TiTa3O6 in R-3 was studied in r2SCAN+U, where its ab-plane effective electron mass equals 4.5 m₀ and its electron effective mass along the c axis equals 5.2 m₀. Within r2SCAN, Sr$_{3}$Cu$_{2}$O$_{4}$Cl$_{2}$ in I4/mmm is found to have an ab-plane effective electron mass of 0.64 m₀. Within r2SCAN, TeO$_{2}$ in Ima2 is found to have an electron effective mass along the a axis of 0.27 m₀, an electron effective mass along the c axis of 0.99 m₀ and an effective electron mass in the b direction of 7.5 m₀. Ca$_{3}$Mn$_{2}$O$_{7}$ in Cmc2$_{1}$ was studied in r2SCAN+U, where its effective electron mass in the b direction equals 0.35 m₀ and its electron effective mass along the c axis equals 0.37 m₀.